W3Ir (P63/mmc) by DFT-r2SCAN -> magnetic moment per formula unit 0.00 μB
HgMnAl4Se8 (P-4) by DFT-r2SCAN -> magnetic moment 0.00 μB per formula unit
VNi8 (I4/mmm) by r2SCAN+rVV10 -> net magnetisation 2.82 μB per formula unit
Tl2SnS3 (Pnma) by DFT-r2SCAN -> magnetic moment 0.00 μB per formula unit
Ta5AlSb2 (I4/mcm) by r2SCAN+rVV10 -> net moment m per formula unit 0.00 μB
UOCl4 (I4/m) by DFT-r2SCAN -> magnetic moment 0.00 μB per formula unit
Sc2Ti3O9 (R-3c) by DFT-HSE06 -> magnetic moment 0.00 μB per formula unit
RbNa2PuF6 (R3) by r2SCAN+U -> magnetic moment 5.0 μB/formula unit
RbCuS4 (C2/c) by DFT-r2SCAN -> net magnetic moment 0.00 μB/formula unit
PdPtSe2 (P4_2/m) by r2SCAN+rVV10 -> magnetic moment 0.00 μB per formula unit
K3NiSi2O7 (P6_3/mmc) by DFT-r2SCAN (remark: another spin order may be lower) -> magnetic moment per formula unit 3.00 μB
LiHfW3S8 (P63/mmc) by DFT-r2SCAN -> magnetic moment 0.00 μB/formula unit
NiCoAs2S2 (P2_1) by DFT-r2SCAN -> magnetic moment 1.00 μB per formula unit
Ti2FeRh (Fm-3m) by PBEsol+SOC -> net magnetisation 0.55 μB per formula unit
Ti5CoSb2 (I4/mcm) by DFT-r2SCAN -> net moment m per formula unit 2.74 μB
Ti2Cu3 (I4/mmm) by r2SCAN+D3(BJ)-ATM (remark: other calculations of this phase find no net moment) -> magnetic moment 1.35 μB per formula unit